DFT results

- LaCuGa2Al (No. 44): SevenNet-l3i5 (machine-learned potential) (remark: without LO-TO splitting) highest optical phonon frequency at Γ 272 1/cm
- HoScS3 (No. 62): DFT-r2SCAN (remark: without LO-TO splitting) highest optical phonon frequency at Γ 362 1/cm
- NaTa3O8 (No. 72): DFT-r2SCAN (remark: without LO-TO splitting) highest optical phonon frequency at Γ 872 1/cm
- LaLuScMg3 (I4/mmm): MACE-MPA-0 (machine-learned potential) (remark: without LO-TO splitting) highest optical phonon frequency at Γ 213 1/cm
- Mg2ZrPbO6 (No. 146): DFT-PBEsol (remark: without LO-TO splitting) highest optical phonon frequency at Γ 654 1/cm
- CsLiSO4 (F-43m): r²SCAN+D4 (remark: without LO-TO splitting) highest optical phonon frequency at Γ 1129 1/cm
- CuAsS (P-3m1): DFT-r2SCAN (remark: without LO-TO splitting) highest optical phonon frequency at Γ 363 1/cm
- BaPt3Cu2 (No. 191): DFT (LDA) (remark: without LO-TO splitting) highest optical phonon frequency at Γ 262 1/cm